Computed values

r2SCAN meta-GGA gives the (010) monoclinic SrCa$_4$O$_5$ surface [C2/m] (SrCa$_4$O$_5$-terminated, with SrCa$_4$O$_5$ beneath, from the bulk band edges) a surface ionization energy of 4.23 eV.

r2SCAN meta-GGA predicts that the (110) orthorhombic CdZnO$_2$ surface [Pmn2$_1$] has a surface ionization energy of 5.55 eV.